Calculated properties

According to r2SCAN+U, K3NiF6 (potassium nickel fluoride) (I4/m, tetragonal) has a volume of the conventional unit cell (20 atoms) of 312.8 Å³ and a volume per atom of 15.64 Å³.

According to DFT-LDA, TiVInC (titanium vanadium indium carbide) (P6_3mc, hexagonal) has a cell volume V (8 atoms) of 107.2 Å³.

At the r2SCAN meta-GGA level, NaTl2PO4 (P2_1/m, monoclinic) shows a volume of the unit cell of 262.2 Å³, a number of formula units Z of 2 and a volume per atom of 16.39 Å³.

According to DFT-LDA, beta-cristobalite SiO2 (I-42d, tetragonal) has a conventional cell volume of 176.8 Å³, a number of atoms in the cell of 12 and a volume per atom of 14.73 Å³.

According to BLYP, CsNbB2O6 (Pmn2_1, orthorhombic) has a unit cell volume (20 atoms) of 317.0 Å³.

At the GGA-PBE level, the Li-Gd-Tl compound LiGdTl (P6_3/mmc, hexagonal) shows a cell volume V of 148.1 Å³ and a number of atoms in the cell of 6.

According to r2SCAN meta-GGA, CuPa2O6 (copper protactinium oxide) (P2_1/c, monoclinic) has a conventional cell volume of 224.5 Å³ and a number of formula units Z of 2.

At the r2SCAN+rVV10 level, MoSnSSe3 (P3m1) shows a conventional cell volume of 134.0 Å³ and a number of atoms in the cell of 6.

According to r2SCAN meta-GGA, TiMoB2 (Amm2) has a volume of the conventional unit cell (Z = 2) of 82.00 Å³.

According to GGA-PBEsol, GeOSe (P213) has a cell volume of 175.8 Å³, a number of atoms in the cell of 12 and a volume per atom of 14.65 Å³.

At the SevenNet-0 (machine-learned potential) level, GaAsO4 (I-4, tetragonal) shows a volume of the unit cell (12 atoms) of 202.8 Å³.

At the GGA-PBEsol level, BaTeSe2 (P4mm, tetragonal) shows a volume of the unit cell of 121.3 Å³ and a number of atoms in the cell of 4.

According to BEEF-vdW, the Mg-Ta-Cu compound MgTaCu2 (Fm-3m, cubic) has a conventional cell volume of 243.3 Å³ and a number of atoms in the cell of 16.

At the r2SCAN+U level, Gd7Mo7O30 (gadolinium molybdenum oxide) (R-3, rhombohedral) shows a unit-cell volume (hexagonal axes, 132 atoms) of 1618 Å³.

At the r2SCAN meta-GGA level, Bi2O2(SO3) (P1, triclinic) shows a cell volume (8 atoms) of 116.2 Å³.

According to r2SCAN+rVV10, TlSn5Br12 (thallium tin bromide) (C2/m, monoclinic) has a unit cell volume of 1224 Å³ and a number of formula units Z of 2.

According to PET-MAD-S 1.6 (machine-learned potential), Ca2NbSnO6 (calcium niobium tin oxide) (I4/m, tetragonal) has a cell volume (Z = 2) of 251.1 Å³.

According to MACE-MPA-0 (machine-learned potential), SnZnO2 (tin zinc oxide) (R3m, rhombohedral) has a volume of the conventional unit cell (hexagonal axes, Z = 3) of 199.1 Å³.

At the PET-OMat-S (machine-learned potential) level, the Fe-Pt-Pd-Mn compound Fe2Pt2PdMn3 (C2/m, monoclinic) shows a cell volume of 222.9 Å³ and a number of formula units Z of 2.

At the r2SCAN meta-GGA level, V11CrB8 (P2/m) shows a volume of the conventional unit cell (Z = 1) of 193.6 Å³.

According to EAM (force field), the Co-Fe compound CoFe (R-3m, rhombohedral) has a cell volume (hexagonal axes) of 67.75 Å³, a number of atoms in the cell of 6 and a volume per atom of 11.29 Å³.

At the r2SCAN meta-GGA level, MnVO4 (manganese vanadium oxide) (Cmmm, orthorhombic) shows a unit-cell volume (12 atoms) of 114.1 Å³.

At the SevenNet-0 (machine-learned potential) level, HfZrGe2O8 (C2/m, monoclinic) shows a unit cell volume of 280.5 Å³ and a number of formula units Z of 2.

According to OFR2, the Ag-Al compound AgAl (P2_13, cubic) has a conventional cell volume of 130.7 Å³, a number of atoms in the cell of 8 and a volume per atom of 16.33 Å³.